First-principles data

Q: What does DFT-PBEsol give for antifluorite Ir2P?
A: The unit-cell volume is 170.0 Å³, the number of atoms in the cell is 12 and the volume per atom is 14.17 Å³.

Task: estimate the r2SCAN+rVV10 result for Li6NBr3 [Fm-3m].
Answer: unit-cell volume (Z = 4) 707.2 Å³

Q: What does hybrid DFT (HSE06) give for GeSi5C5Sn [P3m1]?
A: The unit-cell volume (Z = 1) is 150.0 Å³ and the volume per atom is 12.50 Å³.

Q: What does r2SCAN+D4 give for α-As2Te3?
A: The unit-cell volume (Z = 4) is 591.2 Å³.

Q: What does mBEEF give for RhPdCuAl [F-43m]?
A: The unit-cell volume is 208.0 Å³, the number of formula units Z is 4 and the volume per atom is 13.00 Å³.

Task: estimate the DFT (r2SCAN) result for K3NdV2O8 [P21/m, No. 11].
Answer: unit-cell volume (28 atoms) 442.4 Å³ and volume per atom 15.80 Å³

Task: estimate the MACE-MPA-0 (machine-learned potential) result for Cu2NiSn [Pmmn, No. 59].
Answer: unit-cell volume 110.3 Å³ and number of atoms in the cell 8

Q: What does hybrid DFT (HSE06) give for LiGaO2 [P41212, No. 92]?
A: The unit-cell volume (16 atoms) is 179.2 Å³.